Computed values

[PET-OMat-S (machine-learned potential)] Mo2NiRh (space group P4/mmm): modulus of rigidity (Hill average) = 106.9 GPa, isotropic Young's modulus in the Voigt–Reuss–Hill (VRH) scheme = 279.8 GPa, C11 = 312.4 GPa, C12 = 232.6 GPa, C13 = 187.5 GPa, C33 = 359.1 GPa
[PET-OMat-S (machine-learned potential)] RhSiV6 (space group Pm-3): modulus of rigidity (Hill average) = 90.74 GPa, isotropic Young's modulus in the Voigt–Reuss–Hill (VRH) scheme = 236.0 GPa, C11 = 354.3 GPa, C12 = 118.4 GPa, C44 = 76.06 GPa, Poisson's ratio (Hill) = 0.300
[MACE-MPA-0 (machine-learned potential)] Ag2BaGa2Sr (space group P-3m1): modulus of rigidity (Hill average) = 15.42 GPa, isotropic Young's modulus in the Voigt–Reuss–Hill (VRH) scheme = 39.84 GPa, C11 = 62.96 GPa, C12 = 26.42 GPa, C13 = 25.22 GPa, C33 = 30.56 GPa
[PET-OMAD-S (machine-learned potential)] CoSiTi (space group Pnma): modulus of rigidity (Hill average) = 94.08 GPa, isotropic Young's modulus in the Voigt–Reuss–Hill (VRH) scheme = 239.9 GPa, Poisson's ratio (Hill) = 0.275, aggregate compressional wave velocity VP = 7.163 km/s, vt (polycrystal) = 3.989 km/s, elastic-constant Debye temperature TD = 567.9 K
[MACE-MPA-0 (machine-learned potential)] CdIr2Nd (space group Pmma): modulus of rigidity (Hill average) = 35.62 GPa, isotropic Young's modulus in the Voigt–Reuss–Hill (VRH) scheme = 95.11 GPa, Poisson's ratio (Hill) = 0.335, aggregate compressional wave velocity VP = 3.411 km/s, vt (polycrystal) = 1.700 km/s, elastic-constant Debye temperature TD = 203.9 K
[SevenNet-l3i5 (machine-learned potential)] Fe2GdMn2Si4Y (space group C222): modulus of rigidity (Hill average) = 58.07 GPa, isotropic Young's modulus in the Voigt–Reuss–Hill (VRH) scheme = 151.5 GPa, highest Γ-point phonon frequency of the simulation cell = 367.2 1/cm, excess enthalpy over a mechanical mixture of I-4m2 YMnFeSi2 and I-4m2 GdMnFeSi2 = -0.135 meV/atom, Poisson's ratio (Hill) = 0.304, aggregate compressional wave velocity VP = 5.774 km/s
[EAM (force field)] CuPd4 (space group Fmmm): modulus of rigidity (Hill average) = 48.12 GPa, isotropic Young's modulus in the Voigt–Reuss–Hill (VRH) scheme = 132.4 GPa, C11 = 257.5 GPa, C12 = 118.6 GPa, C13 = 160.0 GPa, C33 = 204.1 GPa
[PET-OMat-S (machine-learned potential)] BCCoLa (space group P4/nmm): modulus of rigidity (Hill average) = 51.20 GPa, isotropic Young's modulus in the Voigt–Reuss–Hill (VRH) scheme = 135.1 GPa, C11 = 199.8 GPa, C12 = 102.2 GPa, C13 = 80.20 GPa, C33 = 196.2 GPa